Within r²SCAN, NdAuAs2 (space group Pnma) is found to have an elastic constant (C44) of 58.5 GPa, an elastic constant (C55) of 38.0 GPa and an elastic constant (C66) of 38.7 GPa.

C2GaTi4 (space group Cmcm) was studied in r²SCAN, where its elastic constant (C11) equals 350 GPa, its elastic constant (C12) equals 115 GPa, its elastic constant (C13) equals 97.8 GPa, its elastic constant (C22) equals 298 GPa, its elastic constant (C23) equals 116 GPa and its elastic constant (C33) equals 306 GPa.

C9H8BrNO2 (space group P-1) was studied in r2SCAN+rVV10, where its elastic constant (C45) equals 4.3 GPa, its elastic constant (C46) equals -0.7 GPa and its elastic constant (C56) equals -1.7 GPa.

Within r²SCAN, AlHfTi2 (space group Cmcm) is found to have an elastic constant (C11) of 190 GPa, an elastic constant (C12) of 98.2 GPa, an elastic constant (C13) of 66.0 GPa, an elastic constant (C22) of 151 GPa, an elastic constant (C23) of 58.3 GPa and an elastic constant (C33) of 221 GPa.

C8H10CdK2N2 (space group C2/c) was studied in r2SCAN+rVV10, where its elastic constant (C11) equals 15.2 GPa, its elastic constant (C12) equals 6.5 GPa, its elastic constant (C13) equals 9.1 GPa, its elastic constant (C22) equals 18.5 GPa, its elastic constant (C23) equals 8.1 GPa and its elastic constant (C33) equals 18.4 GPa.

C12H11CuIN3O (space group P-1) was studied in r2SCAN+rVV10, where its elastic constant (C24) equals 0.8 GPa, its elastic constant (C25) equals 0.3 GPa, its elastic constant (C26) equals 12.0 GPa, its elastic constant (C34) equals 0.1 GPa, its elastic constant (C35) equals -0.5 GPa and its elastic constant (C36) equals 3.3 GPa.

AlNb2Ti6 (space group C2/m) was studied in r²SCAN, where its elastic constant (C11) equals 158 GPa, its elastic constant (C12) equals 118 GPa, its elastic constant (C13) equals 111 GPa, its elastic constant (C22) equals 138 GPa, its elastic constant (C23) equals 120 GPa and its elastic constant (C33) equals 160 GPa.

Within r²SCAN, In2NiY (space group Cmcm) is found to have an elastic constant (C11) of 143 GPa, an elastic constant (C12) of 55.3 GPa, an elastic constant (C13) of 87.0 GPa, an elastic constant (C22) of 139 GPa, an elastic constant (C23) of 53.2 GPa and an elastic constant (C33) of 133 GPa.

Within r²SCAN, Co3La2Si5 (space group Ibam) is found to have an elastic constant (C11) of 227 GPa, an elastic constant (C12) of 94.6 GPa, an elastic constant (C13) of 85.0 GPa, an elastic constant (C22) of 192 GPa, an elastic constant (C23) of 92.1 GPa and an elastic constant (C33) of 181 GPa.

Within r²SCAN, Cd3MgO12Se4 (space group P-1) is found to have an elastic constant (C45) of 4.8 GPa, an elastic constant (C46) of -0.4 GPa and an elastic constant (C56) of -3.0 GPa.

CaCoLa2Sn (space group P4/mmm) was studied in r²SCAN, where its elastic constant (C11) equals 87.2 GPa, its elastic constant (C12) equals 37.5 GPa, its elastic constant (C13) equals 25.2 GPa, its elastic constant (C33) equals 85.0 GPa, its elastic constant (C44) equals 30.1 GPa and its elastic constant (C66) equals 28.0 GPa.

Within r2SCAN+rVV10, SrIn2S4 (space group Cccm) is found to have an elastic constant (C11) of 120 GPa, an elastic constant (C12) of 19.9 GPa, an elastic constant (C13) of 21.4 GPa, an elastic constant (C22) of 57.4 GPa, an elastic constant (C23) of 21.4 GPa and an elastic constant (C33) of 64.9 GPa.